Calculated properties

Within HSE06, Ag2Ga2STe3 (space group C2) (at a pressure of 1.5 GPa) is found to have a lattice constant a of 12.92 Å, a length of lattice vector b of 6.247 Å, a unit-cell parameter c of 6.103 Å, a mass density of 5.804 g cm⁻³, an average nearest-neighbor distance of 2.480 Å and a distance from gallium to the closest atom in its first coordination shell of 2.312 Å.